{"formula": "Sr2MgCu3As4", "sg": "P-4m2", "xc": "DFT (r2SCAN)", "E_hull [meV/atom]": 32, "cohesive energy Ec [eV atom⁻¹]": 3.56, "DOS at the Fermi level [per eV per atom]": 0.14, "bare electronic specific heat coefficient γ [mJ/(mol K²)]": 3.3, "D_calc [g/cm^3]": 5.83}
{"formula": "TaGaSr2O6", "sg": "I4/m", "xc": "DFT (r2SCAN)", "Cv (T = 50 K) [J/(mol K)]": 37, "Cv (T = 100 K) [J/(mol K)]": 96, "Cv (T = 200 K) [J/(mol K)]": 166, "Cv (T = 298 K) [J/(mol K)]": 199, "Cv (T = 600 K) [J/(mol K)]": 234, "Cv (T = 1000 K) [J/(mol K)]": 243}
{"formula": "Ru2MoW", "sg": "P4/mmm", "xc": "DFT (PBEsol)", "minimum optical phonon frequency ω_min at the Γ point (imaginary modes negative) [cm^-1]": 123.4, "isotropically averaged linear thermal expansion coefficient (TEC) at 300 K [ppm/K]": 7.279, "Grüneisen parameter at 300 K": 2.470, "constant-pressure heat capacity at 300 K [J/(mol K)]": 99.44, "S at 298.15 K [J/(mol K)]": 139.88}
{"formula": "VScSb", "case": "(001)-cut slab, ~13 Å thick, indexed on the ordered crystal's axes, outermost Sc replaced by Zr", "xc": "PBEsol+DMFT", "Sommerfeld coefficient γ [mJ/(mol K²)]": 10.059}
{"formula": "Rh7Nb", "sg": "Fm-3m", "xc": "PBEsol+DMFT", "Sommerfeld coefficient γ [mJ/(mol K²)]": 21.896}
{"formula": "SnTi6Sb", "sg": "Amm2", "xc": "DFT (r2SCAN)", "E_hull [meV/atom]": 10, "cohesive energy Ec [eV atom⁻¹]": 4.62, "DOS at the Fermi level [per eV per atom]": 0.55, "bare electronic specific heat coefficient γ [mJ/(mol K²)]": 10.32, "D_calc [g/cm^3]": 6.14, "ΔEf with SOC [eV atom⁻¹]": -0.383}
{"formula": "CuSi2P3", "sg": "Imm2", "xc": "DFT (r2SCAN)", "lattice vibrational entropy at 50 K [J/(mol K)]": 7.8, "lattice vibrational entropy at 100 K [J/(mol K)]": 31.2, "lattice vibrational entropy at 200 K [J/(mol K)]": 84.0, "lattice vibrational entropy at 298 K [J/(mol K)]": 129.0, "lattice vibrational entropy at 600 K [J/(mol K)]": 222.6, "lattice vibrational entropy at 1000 K [J/(mol K)]": 297.0}
{"formula": "Al2MgCa4", "sg": "R-3m", "xc": "DFT (r2SCAN)", "E_hull [meV/atom]": 66, "cohesive energy Ec [eV atom⁻¹]": 2.60, "DOS at the Fermi level [per eV per atom]": 0.73, "bare electronic specific heat coefficient γ [mJ/(mol K²)]": 12.04, "D_calc [g/cm^3]": 1.86}
{"formula": "Y5N", "sg": "R-3m", "xc": "a learned potential, harmonic, at constant volume, without any electrons' part, on a structure that the potential relaxed and DFT didn't", "constant-volume heat capacity CV at 298 K (MLIP, harmonic approximation) [J/(mol K)]": 139.8}
{"formula": "Co3Rh2", "sg": "I4/mmm", "xc": "PBEsol+DMFT", "Sommerfeld coefficient γ [mJ/(mol K²)]": 62.15}
{"formula": "RbC3O3", "sg": "C2/m", "xc": "DFT (r2SCAN)", "Cv (T = 50 K) [k_B per atom]": 0.67, "Cv (T = 100 K) [k_B per atom]": 1.03, "Cv (T = 200 K) [k_B per atom]": 1.49, "Cv (T = 298 K) [k_B per atom]": 1.80, "Cv (T = 600 K) [k_B per atom]": 2.39, "Cv (T = 1000 K) [k_B per atom]": 2.72}
{"formula": "AlPdRuSc", "sg": "F-43m", "xc": "DFT (r2SCAN)", "E_hull [meV/atom]": 48, "cohesive energy Ec [eV atom⁻¹]": 5.36, "DOS at the Fermi level [per eV per atom]": 0.18, "bare electronic specific heat coefficient γ [mJ/(mol K²)]": 1.68, "D_calc [g/cm^3]": 7.67}
{"formula": "Zr3Ru3SiP2", "sg": "P-62m", "xc": "DFT (r2SCAN)", "E_hull [meV/atom]": 0.0, "cohesive energy Ec [eV atom⁻¹]": 6.45, "DOS at the Fermi level [per eV per atom]": 0.47, "bare electronic specific heat coefficient γ [mJ/(mol K²)]": 10.08, "D_calc [g/cm^3]": 7.99}
{"formula": "Na2GeS3", "sg": "P21/c", "xc": "DFT (r2SCAN)", "lattice vibrational entropy at 50 K [J/(mol K)]": 22.2, "lattice vibrational entropy at 100 K [J/(mol K)]": 67.8, "lattice vibrational entropy at 200 K [J/(mol K)]": 142.2, "lattice vibrational entropy at 298 K [J/(mol K)]": 194.4, "lattice vibrational entropy at 600 K [J/(mol K)]": 294.0, "lattice vibrational entropy at 1000 K [J/(mol K)]": 369.6}
{"formula": "Cu5Pt5B2", "sg": "F-43m", "xc": "DFT (r2SCAN)", "E_hull [meV/atom]": 11, "cohesive energy Ec [eV atom⁻¹]": 5.23, "DOS at the Fermi level [per eV per atom]": 0.32, "bare electronic specific heat coefficient γ [mJ/(mol K²)]": 9.1, "D_calc [g/cm^3]": 14.71, "ΔEf with SOC [eV atom⁻¹]": -0.194}
{"formula": "GaIn3La4", "sg": "Pmm2", "xc": "DFT (r2SCAN)", "E_hull [meV/atom]": 30, "cohesive energy Ec [eV atom⁻¹]": 3.86, "DOS at the Fermi level [per eV per atom]": 0.57, "bare electronic specific heat coefficient γ [mJ/(mol K²)]": 10.80, "D_calc [g/cm^3]": 6.29}